First-principles data

We ran r2SCAN on Sc2Ru3Si4 [C2/c, No. 15] and found that its imaginary dielectric function ε2 (interband only) at 3 eV is 18 and its imaginary dielectric function ε2 (interband only) at 5 eV is 10. We ran PET-OMat-S (machine-learned potential) on La3FeSb [P4mm, No. 99] (remark: without LO-TO splitting) and found that its highest phonon wavenumber at q = 0 (without LO–TO splitting) is 159 cm⁻¹. When NaMgAgF6 [P312, No. 149] is calculated with PBEsol, the V/N is 13.5 Å³ per atom. We ran r2SCAN+rVV10 shifted to the HSE06 gap on AgPSe2 [P212121, No. 19] and found that its calculated E_onset − Eg is 0.35 eV, its photon energy hν at the 10 per micron onset of direct absorption is 2.49 eV, its coefficient of direct absorption for 589 nm light is 0.00 per μm and its ideal solar cell efficiency for a 0.5 μm thick absorber with direct absorption only is 14.1 %. We ran r2SCAN+rVV10 on BaLaAuSe3 [Cmcm, No. 63] and found that its bulk modulus B is 48 GPa. We ran r2SCAN on Sr8In2Si [Immm, No. 71] and found that its spontaneous magnetization is 0.050 T and its spin polarization of the density of states at the Fermi level is 43 %. When CuGaSnS4 [I-4, No. 82] is calculated with r2SCAN, the electron effective mass for density of states calculations is 0.24 m_0, the NC (300 K) is 3e+18 cm^-3, the splitting between the lowest and second-lowest conduction bands is 1.32 eV, the effective mass of a hole (m*h) is 1.3 m_0, the hole density-of-states effective mass is 3.2 m_0 and the NV (300 K) is 1.4e+20 cm^-3. We ran r2SCAN on Gd2YCuAl3Si2 [Amm2, No. 38] and found that its Vzz(Cu) is -1.12 ×10²¹ V/m², its EFG asymmetry parameter η at the Cu site is 0.12, its size of the Cu NMR quadrupolar coupling CQ is 5.97 MHz, its highest Cu NQR frequency is 2.99 MHz, its Vzz(Si) is -3.84 ×10²¹ V/m² and its EFG asymmetry parameter η at the Si site is 0.05. When LiCo3C [Pm-3m, No. 221] is calculated with PBEsol, the D_calc is 6.534 g/cm3, the ⟨dNN⟩ is 1.991 Å, the unit-cell edge length a is 3.678 Å and the average Co-site bond length (2 nearest neighbors) is 1.839 Å. We ran r2SCAN on Cu2IrO6 [Pnnm, No. 58] and found that its V/N is 10.4 Å³ per atom. We ran WC on Mo4AgGeC2 [P-6m2, No. 187] and found that its electronic density of states near the Fermi level (within about 0.2 eV) is 0.553 states/eV per atom. When CsNa3Hg [P21/m, No. 11] is calculated with r2SCAN, the electronic DOS at the Fermi energy is 0.50 per eV per atom.